compound; space group; system; method; remark; result; experiment
B2 O6 Pu1 Sr1; R3̄, No. 148; -; r²SCAN; -; "effective density of valence states at 300 K 1.1e+21 per cm³; distance to the next valence band of its spin 0.27 eV; distance to the valence top of the other spin 1.17 eV"; -
Ge1 N2 O8 Sr1; C2/m, No. 12; -; MACE-MPA-0 (machine-learned potential); without LO-TO splitting; highest zone-center phonon frequency 1137 cm⁻¹; -
F5 Pb1 Ru1; C2/c, No. 15; -; r²SCAN; -; "nearest neighbours (Ru–F) 1.96 Å; nearest neighbours (Pb–F) 2.39 Å"; -
CdSiAsN; I212121; -; r²SCAN; -; "density 5.415 g/cm³; mean distance to the nearest neighbour 2.089 Å; lattice constant a 5.199 Å; lattice constant b 5.826 Å; lattice constant c 9.292 Å; mean distance from the N site to its 2 nearest neighbours 1.726 Å"; -
OsSi4As4; P1; 189Os Mössbauer spectrum; r²SCAN; -; isomer shift against a source of ¹⁸⁹Ir (Os) 0.31 mm/s; -
Cu1 Ni1 Pt1 Sn1; Pmmm, No. 47; -; r²SCAN; -; "colour CIELAB (L*) 80; colour CIELAB (a*) -1; colour CIELAB (b*) 4; colour CIELAB (C*) 4"; -
Ge2 S8 Si1 Sn1; P4̄, No. 81; -; PBEsol; -; volume 24 Å³ per atom; -
Cu[B(OH)4]Cl; P4/n; (102) surface, ending in half a plane of H over O (out of OH), half a plane of Cu2O2H2Cl2, H (out of OH), BO, O, half a plane of H and 2 H, from the bulk band edges; HSE06; -; surface ionization energy 7.6 eV; -
Al2 Cu2 S1 Te3; C2, No. 5; (110) slab; r²SCAN+rVV10; -; surface energy 0.5 J/m²; -
Co3 Ir3 Ti2; Pmmm, No. 47; -; r²SCAN; -; "nearest neighbours (Co–Ir) 2.61 Å; nearest neighbours (Ti–Co) 2.62 Å; nearest neighbours (Ti–Ir) 2.62 Å"; -
YScCu2O2Te2; P4mm; on the lattice of YScCu2O2Se2; HSEsol; -; calculated band gap 1.6 eV; -
As4 Ca3 Ni2 Zn2; P3̄m1, No. 164; -; r²SCAN; -; states at the Fermi level 0.37 per eV per atom; -
S1 Ta6; P1̄, No. 2; absolute temperature 300 K; r²SCAN; -; "cubic forces at classical thermal displacements percent of harmonic 12; four phonon percent of heat carrying phonons scattering 3; tunnelling percent of conductivity 1"; -
Ag2 Al2 S1 Se3; C2, No. 5; vacant selenium site, 2a site at (0, 0.71, 0); r²SCAN with HSE06 band edges; -; emission width at 300 K (hole capture at charge -1) 0.29 eV; -
Ca2 Mn1 O6 V1; P2₁/m, No. 11; -; r²SCAN+U; -; "elastic constant (C11) 273 GPa; elastic constant (C12) 111 GPa; elastic constant (C13) 119 GPa; elastic constant (C22) 332 GPa; elastic constant (C23) 99.7 GPa; elastic constant (C33) 248 GPa"; -
Al3 Rh2 Ti1; P4/mmm, No. 123; -; PBEsol; -; formation energy -0.9 eV per atom; -
N5 O2 Zr5; C2/m, No. 12; neutral carbon at an interstitial site, pure-element reservoirs, 36-atom supercell; WC; doubtful: it includes the strain energy of another functional's geometry; formation energy 2.6 eV; -
Cu4 Pb1 Pt8; I4/mmm, No. 139; -; r²SCAN; -; net magnetic moment 0.0 μB per atom; -
SrTiGeO5; C2/c; -; r²SCAN shifted to the HSE06 gap; -; "onset of direct absorption at 1 per μm 4.57 eV; calculated onset above band gap 0.13 eV; onset of direct absorption at 10 per μm 4.79 eV; direct absorption at 589 nm 0.00 per μm; efficiency of an ideal solar cell 0.5 μm thick by direct absorption 0.0 %"; -
ZrCuGe; Pnma; -; r²SCAN; -; states at the Fermi level 0.40 per eV per atom; -
tetragonal Gd₂BiO₂(001) on GaSe(0001) (P6̄m2); -; -; r²SCAN+rVV10; this method failed a lab check: work of separation; work of separation 1.76 J/m²; -
calcium oxide (CaO); P6₃/mmc, No. 194; -; r²SCAN; -; "energy above hull 101 meV/atom; cohesive energy 5.58 eV/atom; density 2.84 g/cm³"; "CaO (Fm-3m): cohesive energy 5.5 eV per atom (from formation heats); CaO (lime, Fm-3m): density 3.37 g/cm³"
8H-zinc sulfide; -; 6 GPa; r²SCAN; -; "lattice constant a 3.726 Å; lattice constant c 24.38 Å; density 4.417 g/cm³; mean distance to the nearest neighbour 2.282 Å; shortest distance from S to its first shell of neighbours 2.281 Å; longest distance from S to its first shell of neighbours 2.286 Å"; "ZnS (8H, P63mc) at ambient pressure: a = 3.82, c = 24.96 Å; ZnS (phase not stated) at ambient pressure: density 4.1 g/cm³"
Al1 Rh2 Ta1; P4/mmm, No. 123; -; r²SCAN; without LO-TO splitting; highest zone-center phonon frequency 340 cm⁻¹; -